Crystal; Symmetry; Theory; Result
Tl2ZrF6; P-3m1; r2SCAN+rVV10; volume of the conventional unit cell (Z = 1) 150.2 Å³
Au2SbAsTe2; P21/c; r2SCAN+rVV10; "volume of the conventional unit cell (Z = 4) 625.4 Å³; volume per atom 26.06 Å³"
NdN; Fm-3m; vdW-DF-cx; "volume of the conventional unit cell 134.2 Å³; number of formula units Z 4"
AuAg7Ca2P4; Pm; DFT-PBEsol; volume of the conventional unit cell (Z = 1) 252.6 Å³
ZnCd3Te4; P3m1; DFT-PBEsol; "volume of the conventional unit cell 260.7 Å³; number of formula units Z 1"
AgScZrTe4; P2/m; r2SCAN+rVV10; "volume of the conventional unit cell 399.0 Å³; number of atoms in the cell 14; volume per atom 28.50 Å³"
calcium neptunate (CaNpO4); C2/m; r2SCAN+U; "volume of the conventional unit cell 153.0 Å³; number of atoms in the cell 12"
MoNbSi4; C2/m; PET-OMAD-S (machine-learned potential); volume of the conventional unit cell (12 atoms) 166.1 Å³
SnNi6Sb; P-6m2; DFT (LDA); volume of the conventional unit cell (Z = 1) 96.96 Å³
Mg2AlNbO6; Fm-3m; DFT-PBEsol; volume of the conventional unit cell (Z = 4) 431.8 Å³
RuInNaH6; P312; DFT (r2SCAN); volume of the conventional unit cell (9 atoms) 100.7 Å³
HfHgCs2Cl6; R-3m; r2SCAN+rVV10; volume of the conventional unit cell (hexagonal axes, Z = 6) 2334 Å³
NpTl2Cs3Cl9; P-3m1; r2SCAN+U; "volume of the conventional unit cell (Z = 1) 594.6 Å³; volume per atom 39.64 Å³"
RbVMoO6; Cc; DFT (r2SCAN); volume of the conventional unit cell (36 atoms) 532.8 Å³
Cd2AsI; P-6m2; DFT (r2SCAN); volume of the conventional unit cell (4 atoms) 109.8 Å³
SbScSe2Te; R3m; PBE+D3(BJ); volume of the conventional unit cell (hexagonal axes, 15 atoms) 393.3 Å³
In4GaP4As; Imm2; DFT-PBEsol; "volume of the conventional unit cell 495.9 Å³; number of formula units Z 2; volume per atom 24.79 Å³"
hcp Mg; P63/mmc; HSE06+D3; volume of the conventional unit cell (2 atoms) 42.58 Å³
CoCs3Br5; I4/mcm; DFT (r2SCAN); volume of the conventional unit cell (36 atoms) 1424 Å³
SnHf3O7; Pca21; DFT (r2SCAN); "volume of the conventional unit cell 541.6 Å³; number of formula units Z 4"
RhKSe2; P-3m1; PET-MAD-S 1.6 (machine-learned potential); volume of the conventional unit cell (Z = 1) 92.18 Å³
RuMo5Ge2; P-4m2; hybrid DFT (HSE06); "volume of the conventional unit cell 117.1 Å³; number of formula units Z 1"
CeReH9; P63/mmc; DFT (r2SCAN); "volume of the conventional unit cell (22 atoms) 187.2 Å³; volume per atom 8.510 Å³"
ZnZrN2; Pna21; DFT (r2SCAN); "volume of the conventional unit cell (Z = 4) 216.8 Å³; volume per atom 13.55 Å³"
CdZnNbVO7; P1; CHGNet 0.3.0 (machine-learned potential); "volume of the conventional unit cell 163.5 Å³; number of formula units Z 1; volume per atom 14.86 Å³"
hafnium disulphide (HfS2); P21/c; DFT-PBEsol; volume of the conventional unit cell (Z = 4) 233.9 Å³
Ti3PtBa4O12; P3m1; DFT (r2SCAN); "volume of the conventional unit cell 799.8 Å³; number of formula units Z 3"
KInSe; Pmn21; r2SCAN+rVV10; "volume of the conventional unit cell 201.4 Å³; number of formula units Z 2"
FeNi; R-3m; DFT-PBEsol; volume of the conventional unit cell (hexagonal axes, Z = 3) 64.51 Å³
BaLaN; P4/nmm; BLYP; "volume of the conventional unit cell (Z = 2) 201.8 Å³; volume per atom 33.63 Å³"
Pt2Te3Se; P-3m1; r2SCAN+rVV10; "volume of the conventional unit cell 289.1 Å³; number of formula units Z 2"
Ta3Si5P; C2; DFT (r2SCAN); "volume of the conventional unit cell 257.4 Å³; number of atoms in the cell 18"